Computed values

Task: estimate the DFT-PBEsol result for the indium mercury oxide InHgO (P4/mmm).
Answer: volume of the conventional unit cell (3 atoms) 56.66 Å³

Q: What does DFT-r2SCAN give for the lithium platinum boride LiPt$_3$B (P$\bar{6}$2m)?
A: The volume of the conventional unit cell (Z = 3) is 197.1 Å³ and the volume per atom is 13.14 Å³.

Q: What does Stillinger-Weber (force field) give for Cd$_2$SSe (Cm)?
A: The volume of the conventional unit cell is 209.8 Å³ and the number of atoms in the cell is 8.

Task: estimate the DFT-r2SCAN result for TiTa3 (P4/nmm).
Answer: volume of the conventional unit cell 142.7 Å³ and number of atoms in the cell 8